Calculated properties

| crystal | symmetry | method | result |
|---|---|---|---|
| Ba2MgZn3 | Cmcm | r2SCAN | ε2 at 3 eV excluding the intraband (Drude) term 11; ε2 at 5 eV excluding the intraband (Drude) term 2.8 |
| AlGa2Mg5 | #194 | r2SCAN | ε2 at 0.5 eV excluding the intraband (Drude) term 90; ε2 at 0.75 eV excluding the intraband (Drude) term 55; ε2 at 1 eV excluding the intraband (Drude) term 52; ε2 at 1.25 eV excluding the intraband (Drude) term 34; ε2 at 1.5 eV excluding the intraband (Drude) term 28; ε2 at 2 eV excluding the intraband (Drude) term 46 |
| Sn3Pd12Sb | #123 | r2SCAN | ε2 at 0.5 eV excluding the intraband (Drude) term 33; ε2 at 0.75 eV excluding the intraband (Drude) term 32; ε2 at 1 eV excluding the intraband (Drude) term 44; ε2 at 1.25 eV excluding the intraband (Drude) term 59; ε2 at 1.5 eV excluding the intraband (Drude) term 50; ε2 at 2 eV excluding the intraband (Drude) term 33 |
| CuRuTi4 | #123 | r2SCAN | ε2 at 3 eV excluding the intraband (Drude) term 17; ε2 at 5 eV excluding the intraband (Drude) term 9.9 |
| Al5Zn7La | #44 | r2SCAN | ε2 at 0.5 eV excluding the intraband (Drude) term 118; ε2 at 0.75 eV excluding the intraband (Drude) term 84; ε2 at 1 eV excluding the intraband (Drude) term 73; ε2 at 1.25 eV excluding the intraband (Drude) term 55; ε2 at 1.5 eV excluding the intraband (Drude) term 47; ε2 at 2 eV excluding the intraband (Drude) term 30 |
| triiron aluminide | #71 | r2SCAN | ε2 at 3 eV excluding the intraband (Drude) term 12; ε2 at 5 eV excluding the intraband (Drude) term 6.7 |
| Rh3NdB2 | #191 | r2SCAN | ε2 at 0.5 eV excluding the intraband (Drude) term 30; ε2 at 0.75 eV excluding the intraband (Drude) term 35; ε2 at 1 eV excluding the intraband (Drude) term 28; ε2 at 1.25 eV excluding the intraband (Drude) term 30; ε2 at 1.5 eV excluding the intraband (Drude) term 29; ε2 at 2 eV excluding the intraband (Drude) term 16 |
| Au3CuTi4 | #99 | r2SCAN | ε2 at 3 eV excluding the intraband (Drude) term 18; ε2 at 5 eV excluding the intraband (Drude) term 11 |
| YSc3Au2 | Pmc21 | r2SCAN | ε2 at 3 eV excluding the intraband (Drude) term 11; ε2 at 5 eV excluding the intraband (Drude) term 5.1 |
| Ag2Pt7Sr3 | #166 | r2SCAN | ε2 at 3 eV excluding the intraband (Drude) term 10; ε2 at 5 eV excluding the intraband (Drude) term 5.0 |
| AlPt2Li | #139 | r2SCAN | ε2 at 0.5 eV excluding the intraband (Drude) term 12; ε2 at 0.75 eV excluding the intraband (Drude) term 18; ε2 at 1 eV excluding the intraband (Drude) term 21; ε2 at 1.25 eV excluding the intraband (Drude) term 23; ε2 at 1.5 eV excluding the intraband (Drude) term 22; ε2 at 2 eV excluding the intraband (Drude) term 16 |
| Sc4CNS2 | #10 | r2SCAN | ε2 at 3 eV excluding the intraband (Drude) term 6.3; ε2 at 5 eV excluding the intraband (Drude) term 7.7 |
| PtLi2H2 | #71 | r2SCAN | ε2 at 0.5 eV excluding the intraband (Drude) term 31; ε2 at 0.75 eV excluding the intraband (Drude) term 34; ε2 at 1 eV excluding the intraband (Drude) term 33; ε2 at 1.25 eV excluding the intraband (Drude) term 11; ε2 at 1.5 eV excluding the intraband (Drude) term 5.5; ε2 at 2 eV excluding the intraband (Drude) term 2.3 |
| Pt3NaO4 | #223 | r2SCAN | ε2 at 0.5 eV excluding the intraband (Drude) term 13; ε2 at 0.75 eV excluding the intraband (Drude) term 6.0; ε2 at 1 eV excluding the intraband (Drude) term 6.8; ε2 at 1.25 eV excluding the intraband (Drude) term 6.9; ε2 at 1.5 eV excluding the intraband (Drude) term 9.8; ε2 at 2 eV excluding the intraband (Drude) term 6.4 |
| Rh3Ru | #123 | r2SCAN | ε2 at 3 eV excluding the intraband (Drude) term 18; ε2 at 5 eV excluding the intraband (Drude) term 3.8 |
| BiGaIn4 | #71 | r2SCAN | ε2 at 3 eV excluding the intraband (Drude) term 8.7; ε2 at 5 eV excluding the intraband (Drude) term 1.9 |
| GaInAu3Sb | #11 | r2SCAN | ε2 at 0.5 eV excluding the intraband (Drude) term 156; ε2 at 0.75 eV excluding the intraband (Drude) term 91; ε2 at 1 eV excluding the intraband (Drude) term 61; ε2 at 1.25 eV excluding the intraband (Drude) term 48; ε2 at 1.5 eV excluding the intraband (Drude) term 38; ε2 at 2 eV excluding the intraband (Drude) term 21 |
| Ba3Pd7In2 | R-3m | r2SCAN | ε2 at 3 eV excluding the intraband (Drude) term 9.9; ε2 at 5 eV excluding the intraband (Drude) term 5.6 |
| PtGeSi | #14 | r2SCAN | ε2 at 0.5 eV excluding the intraband (Drude) term 86; ε2 at 0.75 eV excluding the intraband (Drude) term 50; ε2 at 1 eV excluding the intraband (Drude) term 33; ε2 at 1.25 eV excluding the intraband (Drude) term 20; ε2 at 1.5 eV excluding the intraband (Drude) term 15; ε2 at 2 eV excluding the intraband (Drude) term 11 |
| YRh2Ga3 | P6/mmm | r2SCAN | ε2 at 0.5 eV excluding the intraband (Drude) term 90; ε2 at 0.75 eV excluding the intraband (Drude) term 51; ε2 at 1 eV excluding the intraband (Drude) term 41; ε2 at 1.25 eV excluding the intraband (Drude) term 18; ε2 at 1.5 eV excluding the intraband (Drude) term 10; ε2 at 2 eV excluding the intraband (Drude) term 8.4 |
| Bi2AlBa2 | #72 | r2SCAN+rVV10 | ε2 at 0.5 eV excluding the intraband (Drude) term 14; ε2 at 0.75 eV excluding the intraband (Drude) term 13; ε2 at 1 eV excluding the intraband (Drude) term 7.6; ε2 at 1.25 eV excluding the intraband (Drude) term 4.6; ε2 at 1.5 eV excluding the intraband (Drude) term 6.4; ε2 at 2 eV excluding the intraband (Drude) term 10 |
| Bi2Ag2Ca | #63 | r2SCAN+rVV10 | ε2 at 3 eV excluding the intraband (Drude) term 14; ε2 at 5 eV excluding the intraband (Drude) term 4.8 |
| BiAu2Ca2 | #65 | r2SCAN+rVV10 | ε2 at 0.5 eV excluding the intraband (Drude) term 7.8; ε2 at 0.75 eV excluding the intraband (Drude) term 9.6; ε2 at 1 eV excluding the intraband (Drude) term 14; ε2 at 1.25 eV excluding the intraband (Drude) term 14; ε2 at 1.5 eV excluding the intraband (Drude) term 14; ε2 at 2 eV excluding the intraband (Drude) term 10 |
| InRh5Ca2Ge2 | #127 | r2SCAN | ε2 at 3 eV excluding the intraband (Drude) term 9.1; ε2 at 5 eV excluding the intraband (Drude) term 8.1 |
| Os2PrB2 | #70 | r2SCAN | ε2 at 0.5 eV excluding the intraband (Drude) term 39; ε2 at 0.75 eV excluding the intraband (Drude) term 23; ε2 at 1 eV excluding the intraband (Drude) term 21; ε2 at 1.25 eV excluding the intraband (Drude) term 19; ε2 at 1.5 eV excluding the intraband (Drude) term 21; ε2 at 2 eV excluding the intraband (Drude) term 23 |
| Ti4Ga3 | P63/m | r2SCAN | ε2 at 3 eV excluding the intraband (Drude) term 14; ε2 at 5 eV excluding the intraband (Drude) term 9.8 |
| NiFeB2O6 | #148 | r2SCAN+U | ε2 at 3 eV excluding the intraband (Drude) term 2.6; ε2 at 5 eV excluding the intraband (Drude) term 2.4 |
| W14TaHf | #65 | r2SCAN | ε2 at 3 eV excluding the intraband (Drude) term 20; ε2 at 5 eV excluding the intraband (Drude) term 20 |
| SnFeSr2O6 | #123 | r2SCAN+U | ε2 at 3 eV excluding the intraband (Drude) term 4.4; ε2 at 5 eV excluding the intraband (Drude) term 1.1 |
| SnZn3Y4 | #166 | r2SCAN | ε2 at 3 eV excluding the intraband (Drude) term 15; ε2 at 5 eV excluding the intraband (Drude) term 6.2 |
| GaCuNi2 | #59 | r2SCAN | ε2 at 3 eV excluding the intraband (Drude) term 9.4; ε2 at 5 eV excluding the intraband (Drude) term 6.9 |
| A15 Mo3Os | Pm-3n | r2SCAN | ε2 at 3 eV excluding the intraband (Drude) term 22; ε2 at 5 eV excluding the intraband (Drude) term 18 |